{"formula": "Mg2Fe2O5", "sg": "#14", "xc": "r2SCAN+U", "density [g/cm3]": 4.53, "energy relative to competing phases [meV/atom]": 82}
{"formula": "Ca4S3O", "sg": "Pm-3m", "xc": "revPBE+D3(BJ)", "computed E_g [eV]": 2.25}
{"formula": "Cu3NbS4 (copper niobium sulfide)", "sg": "#121", "xc": "r2SCAN meta-GGA", "computed minimum direct energy gap [eV]": 0.633}
{"formula": "ordered Mg0.25Cd0.25Zn0.5O", "sg": "#156", "xc": "DFT (PBE)", "hole effective mass (harmonic mean over directions) [mₑ]": 0.517}